Simulation summary

Calculations on the CaInPt2 (10-10) surface (No. 194) (slab thickness = 3.9 Å) with rev-vdW-DF2 yield a work function of 3.70 eV.
Calculations on AgAu2Cu (No. 123) with r²SCAN yield an electrons per atom (filled shells, Cu 3d) of 9.8, a band centre from the Fermi level (filled shells, Cu 3d) of -2.34 eV, an electrons per atom (filled shells, Ag 4d) of 9.9, a band centre from the Fermi level (filled shells, Ag 4d) of -4.87 eV, an electrons per atom (filled shells, Au 5d) of 9.8 and a band centre from the Fermi level (filled shells, Au 5d) of -4.64 eV.
With r²SCAN, we obtain for Bi2La4MgO4 (No. 64) (elements: metals) an energy of the cheapest swap of two unlike atoms of 2.28 eV.
Calculations on a film of Ga(010) on baddeleyite-type ZrO2(111) with r2SCAN+rVV10 yield a spacing of 1.55 Å.
With r2SCAN + SOC, we obtain for Ni5Pt6 (No. 10) a spin magnetisation of 0.52 T.
With HSE06 + SOC, we obtain for conduction electrons in BaP2 (No. 14) a highest power factor over relaxation time (300 K) of 5.8 ×10¹⁰ W/(m K² s), a highest power factor over relaxation time (600 K) of 14 ×10¹⁰ W/(m K² s) and a highest power factor over relaxation time (900 K) of 22 ×10¹⁰ W/(m K² s).
With r²SCAN, we obtain for Ba2CuPt3Sn4 (No. 115) a field gradient Vzz (Ba) of 3.27 ×10²¹ V/m², a field gradient's asymmetry (Ba) of 0.40, a quadrupole coupling size (Ba) of 18.7 MHz, a highest NQR line (Ba) of 9.58 MHz, a field gradient Vzz (Cu) of 0.76 ×10²¹ V/m² and a field gradient's asymmetry (Cu) of 0.00.
Calculations on WZr8 (No. 139) ((001) in-plane biaxial strain of +1%, no out-of-plane cell relaxation) with PET-MAD-S 1.6 (machine-learned potential) yield an energy relative to the unstrained cell of 2.242 meV/atom and a mean in-plane stress, positive in tension of 1.597 GPa.
Calculations on Ra3TiO5 (I4/mcm) with HSE yield a theoretical band gap of 4.16 eV.
With r²SCAN, we obtain for PdAg2Au9 (P4/mmm) a states at Fermi level with spin-orbit coupling of 0.25 per eV per atom.
With r2SCAN + SOC, we obtain for conduction electrons in beta-digallium triselenide a highest power factor over relaxation time (300 K) of 6.5 ×10¹⁰ W/(m K² s), a highest power factor over relaxation time (600 K) of 20 ×10¹⁰ W/(m K² s) and a highest power factor over relaxation time (900 K) of 37 ×10¹⁰ W/(m K² s).
Calculations on filled beta-Mn-type Mo3NPt2 with r²SCAN yield a bulk modulus of 318 GPa.